With r2SCAN+rVV10, we obtain for Sn2Mg2SbP3 (space group C2) a unit cell volume of 429.8 Å³, a number of formula units Z of 2 and a volume per atom of 26.86 Å³.
With r2SCAN meta-GGA, we obtain for Al2GaN3 (space group Imm2) a cell volume of 128.8 Å³, a number of formula units Z of 2 and a volume per atom of 10.73 Å³.
With DFT (PBEsol), we obtain for Hf4ZrNbC2N4 (space group Amm2) a volume of the conventional unit cell of 277.3 Å³ and a number of atoms in the cell of 24.
Calculations on InRh2Mn (space group P4/mmm) with DFT (PBEsol) yield a unit-cell volume (4 atoms) of 59.17 Å³.
Calculations on BSb (space group F-43m) with DFT (PBEsol) yield a unit cell volume of 142.4 Å³ and a number of atoms in the cell of 8.
Calculations on AgAlSTe (space group Pmm2) with DFT (PBEsol) yield a cell volume of 94.22 Å³ and a number of formula units Z of 1.
With r2SCAN+rVV10, we obtain for KBa4Sb3O (space group I4/mcm) a unit cell volume of 1293 Å³, a number of formula units Z of 4 and a volume per atom of 35.92 Å³.
Calculations on LuCsS2O8 (space group C2/m) with DFT (PBE) yield a unit cell volume (24 atoms) of 448.1 Å³.
Calculations on ZnGaSb (space group F-43m) with DFT (PBEsol) yield a unit cell volume (Z = 4) of 271.7 Å³.
With r2SCAN meta-GGA, we obtain for Au4LaLiO8 (space group Pmm2) a cell volume V (Z = 1) of 204.1 Å³ and a volume per atom of 14.58 Å³.
Calculations on AlY3O6 (space group R3) with SevenNet-l3i5+D3(BJ) (machine-learned potential) yield a cell volume (hexagonal axes) of 381.9 Å³ and a number of atoms in the cell of 30.
With r2SCAN+D3(BJ), we obtain for SiH3Cl (space group Pmn21) a unit cell volume (Z = 2) of 154.9 Å³.
With r2SCAN meta-GGA, we obtain for Ga2ScAu2AgO6 (space group C2/m) a unit-cell volume of 301.9 Å³ and a number of formula units Z of 2.
With PET-OMAD-S (machine-learned potential), we obtain for MoW2Si6 (space group Fmmm) a unit cell volume of 480.3 Å³ and a number of atoms in the cell of 36.
Calculations on ZnScAlSSe3 (space group P1) with r2SCAN meta-GGA yield a unit cell volume (Z = 1) of 179.3 Å³.
Calculations on Sc4Ru3Ga (space group R-3m) with r2SCAN+rVV10 yield a unit cell volume (hexagonal axes, Z = 3) of 398.6 Å³.
With r2SCAN meta-GGA, we obtain for PuCs2F6 (space group P-3m1) a unit cell volume (9 atoms) of 186.4 Å³ and a volume per atom of 20.71 Å³.
With r2SCAN meta-GGA, we obtain for TiBaAs2 (space group P63/mmc) a volume of the conventional unit cell (8 atoms) of 197.3 Å³ and a volume per atom of 24.67 Å³.
Calculations on Sn2GePb5 (space group Imm2) with DFT (PBEsol) yield a volume of the unit cell of 1186 Å³ and a number of formula units Z of 4.
With r2SCAN meta-GGA, we obtain for Al3Au4Mg2 (space group Cmce) a cell volume V (Z = 4) of 643.0 Å³.
With r2SCAN meta-GGA, we obtain for lutetium sulfide (space group Fddd) a unit-cell volume of 1922 Å³ and a number of formula units Z of 16.
Calculations on FeNi4Al (space group P4/mmm) with r2SCAN meta-GGA yield a unit cell volume of 132.2 Å³, a number of formula units Z of 2 and a volume per atom of 11.02 Å³.
With r2SCAN+D3(BJ), we obtain for B3 zinc oxide a cell volume V of 93.14 Å³, a number of atoms in the cell of 8 and a volume per atom of 11.64 Å³.
With PET-OMat-S (machine-learned potential), we obtain for Al3Ga3N4As2 (space group Cm) a unit-cell volume (24 atoms) of 349.2 Å³.
Calculations on Pd3BaSb (space group Imma) with r2SCAN meta-GGA yield a conventional cell volume of 481.8 Å³ and a number of formula units Z of 4.
With AM05, we obtain for Sr2Ba2SeTe3 (space group Cmmm) a unit cell volume of 609.6 Å³ and a number of atoms in the cell of 16.
Calculations on MgBa3O4 (space group Pm-3m) with rigid-ion Morse (force field) yield a unit cell volume (Z = 1) of 151.1 Å³.
With HSE06 hybrid DFT, we obtain for W2MgSi2 (space group P4/mbm) a cell volume V of 143.9 Å³, a number of atoms in the cell of 10 and a volume per atom of 14.39 Å³.
Calculations on Mo3Rh (space group Pm-3n) with AM05 yield a cell volume of 118.8 Å³ and a number of formula units Z of 2.
Calculations on HgRb2O2 (space group I4/mmm) with HSE06 hybrid DFT yield a volume of the unit cell (Z = 2) of 249.8 Å³.
With rev-vdW-DF2, we obtain for zirconium trisulfide (space group Cmcm) a unit cell volume of 337.2 Å³, a number of atoms in the cell of 16 and a volume per atom of 21.08 Å³.
With DFT (PBE), we obtain for V4TiSi3 (space group I4/mcm) a unit cell volume of 429.5 Å³, a number of formula units Z of 4 and a volume per atom of 13.42 Å³.